Compound & Symmetry & Method & Result \\
\hline
Li2BaP2O7 & C2/c & DFT-r2SCAN & mean Bader charge on lithium atoms 0.91 e; mean Bader charge on barium atoms 1.71 e; mean Bader charge on phosphorus atoms 3.85 e; mean Bader charge on oxygen atoms -1.60 e \\
Hf$_{2}$SnB & #194 & DFT-r2SCAN & mean Bader charge on hafnium atoms 1.58 e; mean Bader charge on tin atoms -0.95 e; mean Bader charge on boron atoms -2.21 e \\